Simulation summary

GGA-PBE predicts that Br2La (I4/mmm) has a cell volume V of 207.2 Å³, a number of formula units Z of 2 and a volume per atom of 34.53 Å³.
r²SCAN gives Sn3Sr5 (I4/mcm) a cell volume V (Z = 4) of 1218 Å³.
r²SCAN gives FeIr2Al4 (P4/mmm) a cell volume V (Z = 2) of 199.2 Å³.
r²SCAN gives AgMg2Ga (R3m) a cell volume V (hexagonal axes) of 226.0 Å³, a number of atoms in the cell of 12 and a volume per atom of 18.83 Å³.